DFT results

crystal & symmetry & method & result \\
\hline
monoclinic AlAu & P2$_1$/m, monoclinic & r²SCAN & elastic stiffness constant C$_{11}$ 210 GPa; elastic stiffness constant C$_{12}$ 113 GPa; elastic stiffness constant C$_{13}$ 92.1 GPa; elastic stiffness constant C$_{22}$ 113 GPa; elastic stiffness constant C$_{23}$ 101 GPa; elastic stiffness constant C$_{33}$ 191 GPa \\
rhombohedral Ga$_4$Ir$_2$NiSr & R$\bar{3}$m, rhombohedral & r²SCAN & magnitude of e²qQ/h at the Ni site 4.34 MHz; Ni NQR frequency ν$_{NQR}$ (highest line) 2.17 MHz \\
monoclinic SnZnAc$_2$O$_6$ & P2$_1$/c, monoclinic & r²SCAN & convex hull distance ΔE$_{hull}$ 0.0 meV atom⁻¹; E$_{coh}$ 5.65 eV atom⁻¹; ρ 8.91 g/cm^3; E$_{form}$ (SOC) -2.766 eV atom⁻¹ \\
monoclinic Sc$_5$S$_7$ & C2/m, monoclinic & r²SCAN+rVV10 & elongation of the crystal's equilibrium form 1.02; equilibrium crystal shape (ECS) flatness 1.17; surface area fraction of the dominant form on the equilibrium crystal shape 40 %; Wulff-shape surface energy Σγ_hkl A$_{hkl}$/ΣA_hkl 0.81 J/m^2; energy of formation of a 5 nm nanocrystal -2.060 eV atom⁻¹; ECS sphericity 0.89 \\
monoclinic C$_{14}$H$_{10}$N$_6$O$_4$Zn & Cc, monoclinic & r²SCAN+rVV10 & electric field gradient V$_{zz}$ at Zn 2.40 ×10²¹ V/m²; η of the EFG at Zn 0.30; magnitude of e²qQ/h at the Zn site 7.09 MHz; Zn NQR frequency ν$_{NQR}$ (highest line) 2.09 MHz \\
rhombohedral MnZnTe$_2$ & R3m, rhombohedral & r²SCAN+rVV10 & shear elastic modulus 17.1 GPa; elastic modulus 45.7 GPa; Poisson coefficient 0.34; ρ 5.29 g/cm^3; hydrostatic bulk modulus 46.6 GPa; universal anisotropy factor A$_U$ 0.69 \\
Pm-3m Na3OCl(110) on Fm-3m HfO2(110) & - & r²SCAN+rVV10 with HSE06 band edges & E$_v$(Na$_3$OCl) - E$_v$(HfO$_2$) -0.93 eV; E$_c$(Na$_3$OCl) - E$_c$(HfO$_2$) -2.70 eV \\
monoclinic zirconium diselenide & P2$_1$/m, monoclinic & r²SCAN & rms vibrational amplitude of zirconium along a single axis at T = 298 K 0.088 angstrom; rms vibrational amplitude of selenium along a single axis at T = 298 K 0.090 angstrom \\